Computed values

With r2SCAN, we obtain for CaTeO3 (Pnma, no. 62) a shortest Te–O bond length of 1.88 angstrom and a shortest Ca–O bond length of 2.36 angstrom.
With r²SCAN + spin-orbit coupling, we obtain for p-type transport in BaLaMgTaO6 (F-43m, no. 216) a 900 K Seebeck coefficient when doped to 1e+18 carriers per cubic centimeter of 870 μV K⁻¹, a 900 K Seebeck coefficient when doped to 1e+19 carriers per cubic centimeter of 671 μV K⁻¹, a 900 K Seebeck coefficient when doped to 1e+20 carriers per cubic centimeter of 473 μV K⁻¹ and a 900 K Seebeck coefficient when doped to 1e+21 carriers per cubic centimeter of 275 μV K⁻¹.
With r²SCAN+rVV10, we obtain for a Ti4O5(001) (I4/m)/TaN(100) (Fm-3m) junction an ideal work of separation of 1.78 J m⁻², a shortest nearest-neighbour distance across the interface of 2.08 angstrom and a Φ(film) − Φ(substrate) of -1.11 eV.
Calculations on a Sm substitutional on Ca in Ba2CaPd3O6 (Fmmm, no. 69) with r²SCAN with HSE06 band edges (remark: further charges may be stable) yield a ZPL (h⁺ capture at q = 0) of 1.97 eV.
Calculations on Ga4Al3As7 (R3, no. 146) with PBEsol0 yield a calculated electronic band gap of 2.52 eV.
With r²SCAN+rVV10, we obtain for La3TiSb5 (P63/mcm, no. 193) a pressure derivative of the highest mode frequency of 5.1 cm-1/GPa, a γ_i of the highest-frequency mode of 1.47, a γ_min for phonon modes with ω ≥ 50 cm-1 of 0.6 and a bulk modulus of 65 GPa.
With SOGGA, we obtain for Li6PO5Br (F-43m, no. 216) (remark: without LO-TO splitting) a highest-frequency Γ mode without LO–TO splitting of 1009 cm-1.
With r²SCAN with HSE06 band edges, we obtain for a vacant Ga site in Ga4SiO8 (C2/m, no. 12) (Wyckoff site 4i, x = 0.46, y = 0, z = 0.28) a number of unpaired spins in charge state -2 of 1 and a number of unpaired spins in charge state -3 of 0.00.
Calculations on CdSbP (P3m1) with r²SCAN+rVV10 yield a lowest Γ-point phonon frequency excluding acoustic modes (imaginary reported as negative) of 93.45 cm-1.
Calculations on Zr6Os7Al16 (Fm-3m, no. 225) with r2SCAN yield a Zr 4d PDOS at E_F (states/eV/Zr atom) of 1.15, an Os 5d PDOS at E_F (states/eV/Os atom) of 0.60 and an Al 3p PDOS at E_F (states/eV/Al atom) of 0.22.
Calculations on AlGeTe2 (R-3m, no. 166) with MACE-MPA-0 (machine-learned potential) yield an E_form of -0.17 eV per atom.
With r²SCAN+rVV10, we obtain for a CuAlO2(01-12) (R-3m)/GeTe(11-20) (R3m) junction an ideal work of separation of 0.571 J m⁻², a shortest nearest-neighbour distance across the interface of 2.52 angstrom and an interface dipole (ID) of -0.222 eV.
Calculations on Au2HgPbTe4 (I-42m, no. 121) (fixed Au2HgGeTe4 cell) with r2SCAN yield a mean NN distance of 2.702 angstrom and an avg. NN distance at the Pb site (4 neighbors) of 2.889 angstrom.
With r²SCAN+rVV10, we obtain for MgY3Ga2 (P4/mmm) (remark: doubtful: it includes the strain energy of another functional's geometry) an E_form of -0.51 eV per atom.
Calculations on LaYAg2As4 (P4mm, no. 99) with r2SCAN yield a mean interband ε″ (800–2500 nm) of 11.
With r2SCAN, we obtain for Rh2TiAl (Fm-3m, no. 225) a plasma energy ħω_p of 3.63 eV, a r.m.s. Fermi speed of 3.14 ×10⁵ m/s and an electrical resistivity times electron MFP of 12.4 ×10⁻¹⁶ Ω m².
With r²SCAN with HSE06 band edges, we obtain for a Gd substitutional on Ta in B-Ta2O5 (C2/c, no. 15) (remark: further charges may be stable) a PL FWHM (300 K, electron capture, initial charge -1) of 0.72 eV.
Calculations on a F interstitial in YAlF6 (Fm-3m, no. 225) with r²SCAN with HSE06 band edges yield a charge-state transition level (+/0) referenced to the VBM of 0.75 eV, a charge-state transition level (+/0) under the CBM of 8.81 eV, a charge-state transition level (0/−) referenced to the VBM of 2.98 eV and a charge-state transition level (0/−) under the CBM of 6.58 eV.
With r2SCAN, we obtain for YFe3 (R-3m, no. 166) a G of 55.2 GPa, a Young modulus of 142 GPa, a lateral contraction ratio ν of 0.28, a calculated density of 6.75 g/cm3, a K of 109 GPa and an A_U of 0.14.
With HSE06 + spin-orbit coupling, we obtain for holes in Ag2ZnSiS4 (Pmn21) a 600 K Seebeck coefficient when doped to 1e+18 carriers per cubic centimeter of 663 μV K⁻¹, a 600 K Seebeck coefficient when doped to 1e+19 carriers per cubic centimeter of 465 μV K⁻¹, a 600 K Seebeck coefficient when doped to 1e+20 carriers per cubic centimeter of 273 μV K⁻¹ and a 600 K Seebeck coefficient when doped to 1e+21 carriers per cubic centimeter of 108 μV K⁻¹.
Calculations on Hf3TaO (Pm-3m, no. 221) (ε_[110] = +3%, uniaxial) with r²SCAN+SOC yield a mean atomic volume of 17.7 A^3/atom.
With HSE06+D3, we obtain for Ru5Os3PdPt (R3m, no. 160) a mean atomic volume of 13.3 A^3/atom.
With HSE06+BSE, we obtain for ScAl6GaN8 (P3m1, no. 156) (ε_[0001] = +2.4%, uniaxial) a binding energy of the first direct exciton of 0.605 eV, a lowest bright exciton energy of 3.626 eV, a 589 nm reflectivity of 14.97 % and a n at 589 nm of 2.262.
With r2SCAN, we obtain for Fe substituting for Co in Mg2RuCoSb2 (C2/c) (1 in 4) a lattice parameter a of 8.548 angstrom, a unit-cell parameter b of 12.53 angstrom, a c of 5.993 angstrom, a doped-site bond distance d_avg, averaged over the 12 nearest neighbours of 2.822 angstrom and a relative change in mean atomic volume of 0.925 %.
Calculations on Tm2CuB4O10 (P21/c, no. 14) with HSE06 (remark: 4f moments left out) yield a largest absolute integrated magnetization in any Cu atomic sphere of 0.75 μ_B.
Calculations on the (311) surface of SrTi(PO4)2 (C2/c) (ending in half a plane of O over half a plane of O and O, from the bulk band edges) with r2SCAN yield a valence band maximum below the vacuum level of 8.20 eV.
Calculations on C9H6FNO3Te (P-1, no. 2) with HSE06+D3 yield a calculated electronic band gap of 2.58 eV.
Calculations on Sr4LaO(BO3)3 (Cm) with r2SCAN yield an elastic constant C46 of 4.8 GPa.
With r2SCAN, we obtain for a disordered solid solution of VxTa1−xB (x = 0.233) (Cmcm, no. 63) an E_form of -0.86 eV per atom.
Calculations on MgSnO2 (I4mm, no. 107) (+1% (100) biaxial strain, out-of-plane dimension fixed) with HSE06+D3 yield a lowest Γ-point phonon frequency excluding acoustic modes (imaginary reported as negative) of 216.2 cm-1.
Calculations on ZnInAlSe3Te (P1) with PBEsol yield a lowest Γ-point phonon frequency excluding acoustic modes (imaginary reported as negative) of 64.74 cm-1.
Calculations on a Hf substitutional on La in La4Zr3O12 (P1, no. 1) (Wyck. 1a, frac. coords. 0.56 0.09 0.26, most defect-favoring growth limit) with r²SCAN with HSE06 band edges yield a ΔE_f(q = +1) with the Fermi energy at the VBM of -3.81 eV and a ΔE_f(q = -1) with the Fermi energy at the VBM of 5.67 eV.